{"compound": "monoclinic Cu2SnS3", "method": "r²SCAN + SOC", "remark": "The undoped crystal's own electrons and holes change the coefficient by 10 μV/K or more up to 10¹⁹ per cm³ at 300 K, up to 10²⁰ at 600 K and up to 10²⁰ at 900 K, and the second set's often at heavier doping and lower temperature too. Those values, of which some even have their sign reversed, hang on the gap, and on giving electrons and holes the same relaxation time. r2SCAN usually makes a gap too narrow. HSE06 gives these bands a gap of 0.57 eV", "lowest principal conductivity over scattering time at 300 K without doping [×10¹⁸ per Ω m s]": 0.55, "lowest principal conductivity over scattering time at 600 K without doping [×10¹⁸ per Ω m s]": 1.8, "lowest principal conductivity over scattering time at 900 K without doping [×10¹⁸ per Ω m s]": 3.6}
{"compound": "Ag2MgGeS4", "space_group": "Pmn21", "method": "r²SCAN + SOC", "intrinsic electrical conductivity divided by the relaxation time at 900 K [×10¹⁸ per Ω m s]": 0.00054}